DFT results

CaFeGaO4 [Cmcm], (110) surface, ending in half a plane of Ca over 2 O by r²SCAN+U → computed gap at face 2.88 eV
Cr1 N2 [P63/mmc], (0001) face, spin polarisation off by DFT (r2SCAN) → surface energy 3.23 J/m2
N1 Ti2 Zn1 [P63/mmc], Si incorporated on the Zn sublattice (SiZn), 1 of 8 replaced by DFT (r2SCAN) → lattice constant a 3.000 Å, lattice constant c 13.23 Å, mean distance from the doped site to its 12 nearest neighbours 2.873 Å, change in volume per atom -0.853 %
I1 N1 Pa1 [R-3m] by r²SCAN+rVV10 → mean electron effective mass 5.20 m_e
Ag2 Se1 Te3 Y2 [Cm] by r²SCAN and r²SCAN+rVV10 → static dielectric constant 17.7
C1 Mn2 [Pnnm], (111) face by DFT (r2SCAN) → surface energy 2.09 J/m2
Rh1 Y2 Zn1 [P21/m] by DFT (r2SCAN) → computed band gap 0.00 eV
Be3 Mn4 O12 Se1 Si3 [P-43n], at T = 300 K by r²SCAN+U → frequency below which heat is carried in 100 nm grains (50%) 72 cm-1, frequency below which heat is carried in 100 nm grains (90%) 201 cm-1
Co1 Ir4 Ru4 [I4/mmm] by DFT (r2SCAN) → permittivity at 633 nm (ε1) -27, permittivity at 633 nm (ε2) 45
NiC2N2H4S4 [P21/c] by r²SCAN+rVV10 → electrons per atom (filled shells, Ni 3d) 8.8, band centre from the valence band top (filled shells, Ni 3d) -1.08 eV, electrons per atom (filled shells, C 2p) 2.0, band centre from the valence band top (filled shells, C 2p) -6.27 eV, electrons per atom (filled shells, N 2p) 4.0, band centre from the valence band top (filled shells, N 2p) -7.58 eV
Fm-3m SrF2(110) on I4/mmm CaO2(001) by r²SCAN+rVV10 → work of separation 0.638 J/m², shortest distance across 2.31 Å, interface dipole -0.871 eV
As1 Ca1 Mg1 P1 Sr1 [Cmc21] by r²SCAN+rVV10 → rms displacement at 298 K (Sr, a) 0.095 Å, rms displacement at 298 K (Sr, b) 0.096 Å, rms displacement at 298 K (Sr, c) 0.131 Å, rms displacement at 298 K (Ca, a) 0.094 Å, rms displacement at 298 K (Ca, b) 0.112 Å, rms displacement at 298 K (Ca, c) 0.090 Å
Ba1 Sn1 [P4/mmm] by mBEEF (remark: doubtful) → density of states within about 0.2 eV of the Fermi level 0.436 states/eV per atom, mean Fermi velocity 8.323 10⁵ m/s, energy relative to the P63/mmc structure -23.18 meV/atom
KSrCrO4 [Pnma] by r²SCAN+U → quadrupole coupling size (Sr) 48.0 MHz, highest NQR line (Sr) 7.46 MHz, field gradient Vzz (Cr) 9.49 ×10²¹ V/m², field gradient's asymmetry (Cr) 0.13, quadrupole coupling size (Cr) 34.4 MHz, highest NQR line (Cr) 17.3 MHz
Mg5 Ni1 O6 [C2/m] by r²SCAN+U → highest phonon frequency 685 cm-1, highest longitudinal phonon frequency at gamma 682 cm-1, mean phonon frequency 390 cm-1, Debye temperature of the mean phonon frequency 748 K, widest phonon gap 0 cm-1, zero point energy 72.5 meV/atom
Bi1 In1 Se3 [R3m], electron self-trapping by r²SCAN+rVV10 (remark: no self-trapped carrier was found) → trapping energy 0.00 eV
Cu2 O3 Zn1 [F222] by r²SCAN+U (remark: not an altermagnet) → spin polarisation of a current along its best direction 0.00 %, largest altermagnetic splitting 0.00 eV, mean altermagnetic splitting 0.000 eV
BaRh2In2 [Fddd] by DFT (r2SCAN) → plasma frequency 1.03 eV, rms Fermi velocity 3.31 ×10⁵ m/s, resistivity times mean free path 174 ×10⁻¹⁶ Ω m², lowest plasma frequency 0.87 eV, highest plasma frequency 1.20 eV, resistivity times mean free path along best axis 123 ×10⁻¹⁶ Ω m²
Ba2 Be2 O6 U1 [R-3m] by r²SCAN+U → mean Bader basin volume (Ba) 23.5 Å³, mean Bader basin volume (Be) 1.6 Å³, mean Bader basin volume (U) 16.9 Å³, mean Bader basin volume (O) 15.8 Å³
ZrTi2Ge [Cmcm] by DFT (r2SCAN) → mean Bader basin volume (Zr) 18.3 Å³, mean Bader basin volume (Ti) 15.1 Å³, mean Bader basin volume (Ge) 24.2 Å³
Al1 Co5 Ga4 [P4/mmm], uniaxially strained by +1.5% along [110], zero transverse strain by DFT (r2SCAN) → computed band gap 0.00 eV
C20H18N4NiO6 [P-1] by r²SCAN+rVV10 shifted to the HSE06 gap → onset of direct absorption at 1 per μm 4.57 eV, computed onset above band gap 0.19 eV, onset of direct absorption at 10 per μm 4.94 eV, direct absorption at 589 nm 0.00 per μm, efficiency of an ideal solar cell 0.5 μm thick by direct absorption 0.0 %
Er1 Ir1 Os1 [Imma], (211) face by DFT (r2SCAN) → work function 4.09 eV
As2 Sb1 Sn1 [R3m] by optB86b-vdW (remark: doubtful: the average over energy may be far from the value at the Fermi level itself, and can even change the other way) → density of states within about 0.4 eV of the Fermi level 0.420 states/eV per atom